Simulation summary

NbMoMn4 intermetallic [F-43m, cubic] / r²SCAN / calculated band gap: 0.00 eV
LiH2PO3 [Pna21, orthorhombic] / HSE / calculated band gap: 8.95 eV
AgCuCdGeSe4 [I-4, tetragonal] / DD-r2SCANH with spin-orbit coupling / calculated band gap: 0.59 eV
Mg2(BO3)F [Pnma, orthorhombic] / GW (G0W0@r2SCAN) / calculated band gap: 8.40 eV
InAl3N3P [P3m1, trigonal] / HSE / calculated band gap: 0.00 eV
ordered In0.5Al0.5Sb [P3m1, trigonal], -1.5% biaxial strain in the (0001) plane / GW (G0W0@PBEsol) / calculated band gap: 0.95 eV
Sr2SiO4 [Cmc21, orthorhombic] / r2SCAN0 / calculated band gap: 6.17 eV
Sc6P2OS3 [C2/m, monoclinic] / r²SCAN / calculated band gap: 0.00 eV